{"formula": "intermetallic TaPtAl", "sg": "F-43m, #216", "xc": "HSE06", "unit-cell volume (12 atoms) [Å³]": 218.5}
{"formula": "Te", "sg": "P3121, #152", "xc": "HSE06", "unit-cell volume [Å³]": 108.8, "number of atoms in the cell": 3}
{"formula": "intermetallic CaNiPd", "sg": "Imma, #74", "xc": "GGA-PBEsol", "unit-cell volume [Å³]": 198.2, "number of atoms in the cell": 12}
{"formula": "intermetallic Fe5Ir", "sg": "Amm2, #38", "xc": "GGA-PBEsol", "remark": "doubtful", "unit-cell volume (12 atoms) [Å³]": 129.3}
{"formula": "ferberite (WFeO4)", "xc": "GGA-PBEsol", "unit-cell volume (12 atoms) [Å³]": 129.7, "volume per atom [Å³]": 10.81}
{"formula": "barium lanthanum ruthenium oxide (Ba2LaRuO6)", "sg": "C2/m, #12", "xc": "r²SCAN", "unit-cell volume [Å³]": 313.4, "number of atoms in the cell": 20}
{"formula": "potassium sodium lithium sulfide (K3NaLi4S4)", "sg": "P-43m, #215", "xc": "PET-OMAD-S+D3(BJ) (machine-learned potential)", "unit-cell volume [Å³]": 271.0, "number of formula units Z": 1}
{"formula": "zinc indium bismuth selenide (Zn3InBiSe6)", "sg": "R3, #146", "xc": "GGA-PBEsol", "unit-cell volume (hexagonal axes) [Å³]": 866.4, "number of atoms in the cell": 33}
{"formula": "MgGa2GeN4", "sg": "I-4", "xc": "GGA-PBEsol", "unit-cell volume (Z = 2) [Å³]": 184.6}
{"formula": "Zn2TeSe", "sg": "Cm, #8", "xc": "GGA-PBEsol", "unit-cell volume [Å³]": 477.2, "number of formula units Z": 4, "volume per atom [Å³]": 29.82}
{"formula": "hafnium tin selenide (Hf2SnSe6)", "sg": "R-3, #148", "xc": "rVV10", "unit-cell volume (hexagonal axes) [Å³]": 715.1, "number of formula units Z": 3}
{"formula": "YTe3", "sg": "Cmcm", "xc": "LDA", "unit-cell volume [Å³]": 453.1, "number of atoms in the cell": 16}
{"formula": "barium zinc silicide (BaZnSi)", "sg": "P63/mmc, #194", "xc": "r²SCAN", "unit-cell volume [Å³]": 161.3, "number of formula units Z": 2}
{"formula": "intermetallic LaPd5", "sg": "P6/mmm, #191", "xc": "PET-OMat-S (machine-learned potential)", "unit-cell volume [Å³]": 112.9, "number of atoms in the cell": 6}
{"formula": "copper germanide (Cu4Ge)", "sg": "P4/nbm, #125", "xc": "r²SCAN", "unit-cell volume (10 atoms) [Å³]": 133.6}
{"formula": "CsMn2P6O18", "sg": "P-1", "xc": "r²SCAN+U", "unit-cell volume [Å³]": 393.7, "number of atoms in the cell": 27, "volume per atom [Å³]": 14.58}
{"formula": "KMnS2O8", "sg": "C2/m, #12", "xc": "r²SCAN+U", "unit-cell volume (Z = 2) [Å³]": 335.8, "volume per atom [Å³]": 13.99}
{"formula": "Ge", "xc": "SCAN", "unit-cell volume [Å³]": 182.3, "number of atoms in the cell": 8}
{"formula": "YInTeSe", "sg": "R3m", "xc": "MACE-MPA-0 (machine-learned potential)", "unit-cell volume (hexagonal axes, 12 atoms) [Å³]": 382.9}
{"formula": "intermetallic La2Pt4Ga5", "sg": "Fmmm, #69", "xc": "r²SCAN", "unit-cell volume (44 atoms) [Å³]": 852.7, "volume per atom [Å³]": 19.38}
{"formula": "intermetallic ScNi4Al", "sg": "Cmmm, #65", "xc": "optB86b-vdW", "unit-cell volume [Å³]": 157.1, "number of atoms in the cell": 12}
{"formula": "erbium ruthenium germanide (ErRuGe)", "sg": "Pnma, #62", "xc": "r²SCAN", "unit-cell volume [Å³]": 218.0, "number of formula units Z": 4}
{"formula": "Sn3CGe2", "sg": "I-4m2, #119", "xc": "GGA-PBEsol", "unit-cell volume [Å³]": 286.3, "number of formula units Z": 2}
{"formula": "Hf5BSn3", "sg": "P63/mcm, #193", "xc": "GGA-PBEsol", "unit-cell volume [Å³]": 346.6, "number of atoms in the cell": 18, "volume per atom [Å³]": 19.25}
{"formula": "silver copper indium telluride (AgCuIn2Te4)", "sg": "I-42m, #121", "xc": "r²SCAN", "unit-cell volume (16 atoms) [Å³]": 513.7}
{"formula": "Al3BeZn5LiAs2S8", "sg": "P1, #1", "xc": "r²SCAN", "unit-cell volume [Å³]": 393.4, "number of formula units Z": 1}
{"formula": "Mg3STe2", "sg": "Imm2, #44", "xc": "PET-OMAD-S (machine-learned potential)", "unit-cell volume (Z = 2) [Å³]": 351.1}
{"formula": "intermetallic Rh5Pb", "sg": "P2/m, #10", "xc": "PET-OMAD-S (machine-learned potential)", "unit-cell volume (Z = 1) [Å³]": 89.28, "volume per atom [Å³]": 14.88}
{"formula": "Ti3Cu4Si4", "sg": "Immm", "xc": "GGA-PBEsol", "unit-cell volume (Z = 2) [Å³]": 293.2}
{"formula": "HfGeSi4N8", "sg": "Pm, #6", "xc": "GGA-PBEsol", "unit-cell volume (Z = 1) [Å³]": 164.6}
{"formula": "B2Te5", "sg": "I4/m, #87", "xc": "r²SCAN", "unit-cell volume (14 atoms) [Å³]": 382.6}
{"formula": "francium iron chloride (Fr3FeCl5)", "sg": "I4/mcm, #140", "xc": "r²SCAN+U+rVV10", "unit-cell volume (Z = 4) [Å³]": 1271}